Simulation summary

Formula; Space group; Theory; Result
Mg2PtAg; P4/mmm; r2SCAN-L; "volume of the conventional unit cell 67.87 Å³; number of atoms in the cell 4; volume per atom 16.97 Å³"
NaClF₆; R3̄m, no. 166; r2SCAN; unit-cell volume (hexagonal axes, 24 atoms) 332.4 Å³